Simulation summary

At the r²SCAN level, Ni2PdB in Cmcm shows a NN Ni–B separation of 2.03 angstrom and a NN Pd–B separation of 2.27 angstrom.